DFT results

Calculations on barium tetrafluorobromate in I-4, No. 82 with r²SCAN yield an average second-order on-site IFC of Ba atoms of 81 N/m, an average second-order on-site IFC of Br atoms of 362 N/m and an average second-order on-site IFC of F atoms of 94 N/m.
Calculations on Cu1 Fe5 O8 in F-43m, No. 216 with r²SCAN+U yield an average second-order on-site IFC of Cu atoms of 90 N/m, an average second-order on-site IFC of Fe atoms of 237 N/m and an average second-order on-site IFC of O atoms of 187 N/m.
Calculations on As1 Mg2 P3 Sn2 in C2, No. 5 with r²SCAN+rVV10 yield an average second-order on-site IFC of Mg atoms of 101 N/m, an average second-order on-site IFC of Sn atoms of 183 N/m, an average second-order on-site IFC of As atoms of 148 N/m and an average second-order on-site IFC of P atoms of 155 N/m.
With r²SCAN+U, we obtain for Ruddlesden-Popper Sr3Fe2O6 an average second-order on-site IFC of Sr atoms of 119 N/m, an average second-order on-site IFC of Fe atoms of 293 N/m and an average second-order on-site IFC of O atoms of 152 N/m.